Calculated properties

- V2O2IBr3 (P1): r2SCAN+rVV10 net spin moment 0.25 μB/atom